First-principles data

At the PBEsol level, CsK2H6N3 [Cm, monoclinic] shows a conventional cell volume of 359.8 Å³ and a number of formula units Z of 2. At the EAM (force field) level, FeNi3 [Fm-3m] shows a unit cell volume of 172.7 Å³, a number of atoms in the cell of 16 and a volume per atom of 10.79 Å³.